Simulation summary

We ran r²SCAN with HSE06 band edges on a lattice vacancy in gamma-boron (Wyckoff site 4g, x = 0.33, y = 0.98, z = 0) and found that its zero phonon line (electron capture at charge +1) is 1.12 eV, its relaxation energy (electron capture at charge +1) is 0.20 eV, its mean phonon energy (electron capture at charge +1) is 76 meV, its lower bound on the Huang Rhys factor (electron capture at charge +1) is 2.6, its classical barrier to nonradiative capture (electron capture at charge +1) is 1.09 eV and its emission peak if radiative (electron capture at charge +1) is 0.93 eV.
We ran r²SCAN+rVV10 with HSE06 band edges on a Se-on-Cd antisite defect in Mg<sub>2</sub>Cd<sub>3</sub>Se<sub>5</sub> (I-4m2, no. 119) (site at 0 0 0, multiplicity 2, Wyckoff letter a) (remark: further charges may be stable) and found that its zero phonon line (electron capture at charge +1) is 1.61 eV, its relaxation energy (electron capture at charge +1) is 0.62 eV, its mean phonon energy (electron capture at charge +1) is 23 meV, its classical barrier to nonradiative capture (electron capture at charge +1) is 0.40 eV, its emission peak if radiative (electron capture at charge +1) is 0.99 eV and its emission width at 300 K (electron capture at charge +1) is 0.43 eV.
When Nb substituting for Zr in HfZr<sub>3</sub>O<sub>8</sub> (P1, no. 1) (site at 0.53 1.0 0.5, multiplicity 1, Wyckoff letter a) is calculated with r²SCAN with HSE06 band edges, the zero phonon line (hole capture at charge 0) is 3.80 eV, the relaxation energy (hole capture at charge 0) is 0.78 eV, the mean phonon energy (hole capture at charge 0) is 73 meV, the lower bound on the Huang Rhys factor (hole capture at charge 0) is 10.6 and the emission peak if radiative (hole capture at charge 0) is 3.02 eV.
We ran r²SCAN with HSE06 band edges on a Ca-on-Ge antisite defect in CaGeSiO<sub>5</sub> (C2/c, no. 15) and found that its zero phonon line (electron capture at charge -1) is 3.41 eV, its relaxation energy (electron capture at charge -1) is 1.24 eV, its mean phonon energy (electron capture at charge -1) is 72 meV, its lower bound on the Huang Rhys factor (electron capture at charge -1) is 17.1, its classical barrier to nonradiative capture (electron capture at charge -1) is 0.95 eV and its emission peak if radiative (electron capture at charge -1) is 2.17 eV.
We ran r²SCAN with HSE06 band edges on As substituting for O in polar orthorhombic zirconium dioxide (site at 0.13 0.43 0.36, multiplicity 4, Wyckoff letter a) (remark: further charges may be stable) and found that its zero phonon line (hole capture at charge -1) is 3.24 eV, its relaxation energy (hole capture at charge -1) is 0.81 eV, its mean phonon energy (hole capture at charge -1) is 58 meV, its lower bound on the Huang Rhys factor (hole capture at charge -1) is 14.0, its classical barrier to nonradiative capture (hole capture at charge -1) is 1.81 eV and its emission peak if radiative (hole capture at charge -1) is 2.42 eV.
We ran r²SCAN+rVV10 with HSE06 band edges on a Hg-on-Se antisite defect in Hg<sub>3</sub>Se<sub>2</sub>Cl<sub>2</sub> (I2<sub>1</sub>3, no. 199) and found that its zero phonon line (electron capture at charge +1) is 1.46 eV, its relaxation energy (electron capture at charge +1) is 0.88 eV, its mean phonon energy (electron capture at charge +1) is 10 meV, its classical barrier to nonradiative capture (electron capture at charge +1) is 0.09 eV, its emission peak if radiative (electron capture at charge +1) is 0.57 eV and its emission width at 300 K (electron capture at charge +1) is 0.51 eV.
We ran r²SCAN with HSE06 band edges on S vacancy in ZnGaAsS (R3m) (remark: further charges may be stable) and found that its zero phonon line (electron capture at charge +2) is 1.29 eV, its relaxation energy (electron capture at charge +2) is 0.68 eV, its mean phonon energy (electron capture at charge +2) is 12 meV, its lower bound on the Huang Rhys factor (electron capture at charge +2) is 55.5, its classical barrier to nonradiative capture (electron capture at charge +2) is 0.14 eV and its emission peak if radiative (electron capture at charge +2) is 0.61 eV.
We ran r²SCAN with HSE06 band edges on a H interstitial defect in Ge(SeO<sub>3</sub>)<sub>2</sub> (Pa-3, no. 205) and found that its zero phonon line (hole capture at charge 0) is 3.37 eV, its relaxation energy (hole capture at charge 0) is 1.67 eV, its mean phonon energy (hole capture at charge 0) is 56 meV, its classical barrier to nonradiative capture (hole capture at charge 0) is 0.43 eV, its emission peak if radiative (hole capture at charge 0) is 1.70 eV and its emission width at 300 K (hole capture at charge 0) is 0.81 eV.
When Zr substituting for Sr in cubic STO (Pm-3m, no. 221) is calculated with DD-RSH-CAM (remark: further charges may be stable; The perfect crystal gains by a distortion that a defect or a carrier set off in another calculation, so it is probably unstable at 0 K, and these numbers are for the undistorted form), the zero phonon line (hole capture at charge +1) is 3.73 eV, the relaxation energy (hole capture at charge +1) is 1.03 eV, the mean phonon energy (hole capture at charge +1) is 94 meV, the lower bound on the Huang Rhys factor (hole capture at charge +1) is 11.0 and the emission peak if radiative (hole capture at charge +1) is 2.69 eV.
When Li substituting for Mg in normal spinel magnesium aluminum oxide is calculated with r²SCAN with HSE06 band edges (remark: further charges may be stable), the zero phonon line (electron capture at charge 0) is 5.31 eV, the relaxation energy (electron capture at charge 0) is 1.49 eV, the mean phonon energy (electron capture at charge 0) is 77 meV, the lower bound on the Huang Rhys factor (electron capture at charge 0) is 19.4, the classical barrier to nonradiative capture (electron capture at charge 0) is 2.45 eV and the emission peak if radiative (electron capture at charge 0) is 3.82 eV.
When Mg substituting for Na in Na<sub>2</sub>LuMoO<sub>4</sub>(PO<sub>4</sub>) (Ibca, no. 73) is calculated with r²SCAN with HSE06 band edges (remark: further charges may be stable), the zero phonon line (hole capture at charge 0) is 3.47 eV, the relaxation energy (hole capture at charge 0) is 1.57 eV, the mean phonon energy (hole capture at charge 0) is 62 meV, the classical barrier to nonradiative capture (hole capture at charge 0) is 0.57 eV, the emission peak if radiative (hole capture at charge 0) is 1.89 eV and the emission width at 300 K (hole capture at charge 0) is 0.81 eV.
When vanadium substituting for W in Sr<sub>3</sub>W<sub>2</sub>O<sub>9</sub> (C2/c, no. 15) is calculated with r²SCAN with HSE06 band edges (remark: further charges may be stable), the zero phonon line (electron capture at charge 0) is 3.12 eV, the relaxation energy (electron capture at charge 0) is 1.61 eV, the mean phonon energy (electron capture at charge 0) is 57 meV, the lower bound on the Huang Rhys factor (electron capture at charge 0) is 28.2, the classical barrier to nonradiative capture (electron capture at charge 0) is 0.35 eV and the emission peak if radiative (electron capture at charge 0) is 1.51 eV.
We ran r²SCAN with HSE06 band edges on interstitial O in Zn2As2O7 (C2/c) (remark: further charges may be stable) and found that its zero phonon line (electron capture at charge -1) is 2.02 eV, its relaxation energy (electron capture at charge -1) is 1.43 eV, its mean phonon energy (electron capture at charge -1) is 59 meV and its classical barrier to nonradiative capture (electron capture at charge -1) is 0.06 eV.
We ran r²SCAN with HSE06 band edges on a Ga-on-vanadium antisite defect in gallium vanadate (GaVO<sub>4</sub>) (Cmcm, no. 63) and found that its zero phonon line (hole capture at charge -2) is 2.47 eV, its relaxation energy (hole capture at charge -2) is 0.59 eV, its mean phonon energy (hole capture at charge -2) is 63 meV, its lower bound on the Huang Rhys factor (hole capture at charge -2) is 9.4, its classical barrier to nonradiative capture (hole capture at charge -2) is 1.49 eV and its emission peak if radiative (hole capture at charge -2) is 1.88 eV.
We ran r²SCAN+rVV10 with HSE06 band edges on N on S's site in orpiment (As2S3) (P21/c) (site 4e at 0.39 0.62 0.9) and found that its zero phonon line (electron capture at charge 0) is 1.92 eV, its relaxation energy (electron capture at charge 0) is 0.46 eV, its mean phonon energy (electron capture at charge 0) is 35 meV, its lower bound on the Huang Rhys factor (electron capture at charge 0) is 13.1, its classical barrier to nonradiative capture (electron capture at charge 0) is 1.15 eV and its emission peak if radiative (electron capture at charge 0) is 1.46 eV.
When a missing Sb atom in Ba<sub>2</sub>MgBiSb (Cmc2<sub>1</sub>, no. 36) is calculated with r²SCAN+rVV10 with HSE06 band edges (remark: further charges may be stable), the zero phonon line (electron capture at charge +2) is 0.64 eV, the relaxation energy (electron capture at charge +2) is 0.21 eV, the mean phonon energy (electron capture at charge +2) is 15 meV, the lower bound on the Huang Rhys factor (electron capture at charge +2) is 14.3, the classical barrier to nonradiative capture (electron capture at charge +2) is 0.22 eV and the emission peak if radiative (electron capture at charge +2) is 0.43 eV.